{"formula": "Y₄AlSe₂", "sg": "Cmcm, #63", "xc": "WC", "electronic density of states near the Fermi level (within about 0.4 eV) [states/eV per atom]": 0.699}
{"formula": "Cu2InAlSe4", "sg": "Ama2", "xc": "PET-OMat-S (machine-learned potential)", "Hill-averaged shear modulus GH [GPa]": 22.51, "Hill Young's modulus EH [GPa]": 59.55, "highest Gamma-point phonon wavenumber of the calculated cell [cm^-1]": 375.2, "energy relative to the I4̄2m ordering [meV atom⁻¹]": 29.95, "polycrystalline Poisson's ratio ν (Hill average)": 0.323, "aggregate compressional wave velocity VP [km s⁻¹]": 4.101}
{"formula": "K₂Ga₂As₂O", "sg": "C2/m, #12", "xc": "DFT-r2SCAN", "abs(CQ) for Ga [MHz]": 8.43, "highest NQR transition frequency for Ga [MHz]": 4.27, "EFG tensor eigenvalue Vzz for As [×10²¹ V/m²]": -6.15, "arsenic electric field gradient (EFG) asymmetry parameter": 0.80, "abs(CQ) for As [MHz]": 46.3, "highest NQR transition frequency for As [MHz]": 25.5}
{"formula": "CaScIn₂", "sg": "P4/mmm, #123", "xc": "DFT-r2SCAN", "remark": "metallic, and in good metals electrons carry most of the heat", "B/G": 1.44, "P-wave velocity VP [km s⁻¹]": 4.42, "shear wave velocity [km s⁻¹]": 2.65, "average speed of sound [km s⁻¹]": 2.94, "Debye temperature [K]": 300, "theoretical minimum κL [W/mK]": 0.64}
{"formula": "Ba₂InO₃Cl", "sg": "P4/nmm, #129", "case": "conduction electrons", "xc": "HSE06 + SOC", "peak thermoelectric power factor per relaxation time at 600 K for a thermopower magnitude of 100 μV/K or more [×10¹⁰ W/(m K² s)]": 8.1}
{"formula": "erbium arsenide contact to gallium phosphide (110)", "xc": "r²SCAN with HSE06 band edges", "remark": "this method failed a lab check: a barrier's change between two contacts on one III–V crystal; this method failed a lab check: a barrier's change between two nitrides or other such compounds on Si or Ge; 4f levels left out", "n-type Schottky barrier height [eV]": 1.33, "p-type Schottky barrier height [eV]": 0.91}
{"formula": "Hf3Si", "sg": "Cmcm", "xc": "DFT-r2SCAN", "mean atomic volume [Å3/atom]": 20}
{"formula": "CuNO3", "sg": "R-3c", "xc": "r²SCAN+U+rVV10", "ρ_calc [g/cm3]": 4.15, "energy relative to competing phases [meV atom⁻¹]": 112}
{"formula": "Rb₂Ti₃O₇", "sg": "P2₁/m, #11", "xc": "DFT-r2SCAN", "me* [m0]": 4.70}
{"formula": "C₂₆H₃₆Al₂Cl₆N₂", "sg": "P1̄, #2", "xc": "r²SCAN+rVV10", "abs(CQ) for Al [MHz]": 7.03, "highest NQR transition frequency for Al [MHz]": 2.09}
{"formula": "FeRh₄Cu", "sg": "P4/mmm, #123", "xc": "DFT-r2SCAN", "B0 [GPa]": 231}
{"formula": "PbSnTe₂", "sg": "R3̄m, #166", "xc": "HSE06 with spin-orbit coupling", "Eg,dir − Eg (HSE06+SOC) [eV]": 0.00, "HSE06 band gap reduction due to spin-orbit coupling [eV]": 0.59}
{"formula": "KCaAlF6", "sg": "Imma", "xc": "DFT-r2SCAN", "distance to the convex hull [meV atom⁻¹]": 27, "E_coh [eV per atom]": 5.13, "ρ_calc [g/cm3]": 2.87}
{"formula": "NbCuSi", "sg": "I4/mmm, #139", "xc": "DFT-r2SCAN", "imaginary part of the interband dielectric function at 0.5 eV": 38, "imaginary part of the interband dielectric function at 0.75 eV": 44, "imaginary part of the interband dielectric function at 1 eV": 45, "imaginary part of the interband dielectric function at 1.25 eV": 34, "imaginary part of the interband dielectric function at 1.5 eV": 26, "imaginary part of the interband dielectric function at 2 eV": 20}
{"formula": "CdSn4Se5", "sg": "I4/m", "case": "(100) surface, 18.6 Å film", "xc": "WC", "remark": "doubtful: it includes the strain energy of another functional's geometry", "surface energy γ [J/m2]": 0.5}
{"formula": "Sr₂NiRuZn₆", "sg": "R3̄m, #166", "xc": "DFT-r2SCAN", "DOS at EF [per eV per atom]": 0.39}